DFT results

We ran r²SCAN on Al2PbS4 (#66) and found that its energy separation ΔE to the next valence band is 0.08 eV.
When Cl5CsRb2Sr (#71) is calculated with r²SCAN+rVV10, the energy separation ΔE to the next valence band is 0.00 eV.
We ran r²SCAN+rVV10 on olivine-type Ca2Se4Si and found that its energy separation ΔE to the next valence band is 0.00 eV.
We ran r²SCAN+rVV10 on RbAgH2Cl4 (I222) and found that its energy separation ΔE to the next valence band is 0.52 eV.
When CaF8Ra3 (#139) is calculated with r²SCAN, the energy separation ΔE to the next valence band is 0.00 eV.
When C13H10Cl5NO (#2) is calculated with r²SCAN+rVV10, the energy separation ΔE to the next valence band is 0.15 eV.
We ran r²SCAN on Bi6O16S2Zn (#5) and found that its energy separation ΔE to the next valence band is 0.19 eV.
We ran r²SCAN+rVV10 on C2H7N3O3 (#33) and found that its energy separation ΔE to the next valence band is 0.00 eV.
When SrHfO3 (strontium hafnate) (#74) is calculated with r²SCAN, the energy separation ΔE to the next valence band is 0.00 eV.
When C5H4O2N2 (P21) is calculated with r²SCAN+rVV10, the energy separation ΔE to the next valence band is 0.27 eV.
When AgNa2O2Rb (#58) is calculated with r²SCAN, the energy separation ΔE to the next valence band is 0.00 eV.
When K8Tl10Zn (#126) is calculated with r²SCAN, the energy separation ΔE to the next valence band is 0.00 eV.
When B3Ca4DyO10 (#8) is calculated with r²SCAN, the energy separation ΔE to the next valence band is 0.14 eV.
We ran r²SCAN on MgNbO6Ta (#18) and found that its energy separation ΔE to the next valence band is 0.00 eV.
When SrNb2O6 (strontium metaniobate) (#12) is calculated with r²SCAN, the energy separation ΔE to the next valence band is 0.03 eV.
We ran r²SCAN+rVV10 on AuBr2K (#166) and found that its energy separation ΔE to the next valence band is 0.00 eV.